Simulation summary

Formula & Space group & Method & Volume [Å³ per atom] \\
\hline
orthorhombic Ag5BaGa2 & #71 & r²SCAN+D4 & 21.1 \\
rhombohedral AsGa3InSb3 & #160 & DFT-PBEsol & 28.5 \\
rhombohedral InS6Sc3 & #146 & r²SCAN+rVV10 & 21.2 \\
FrAsTeO6 & P312 & DFT (r2SCAN) & 17.2 \\
TiNbPt2 & Cmmm & DFT (r2SCAN) & 15.8 \\
tetragonal As2CdCs2Mg & #115 & DFT (LDA) & 28.9 \\
tetragonal Hg2Se2TeZn & #119 & DFT (LDA) & 27.3 \\
trigonal As2Cs3Na2Rb & #156 & hybrid DFT (HSE06) & 40.9 \\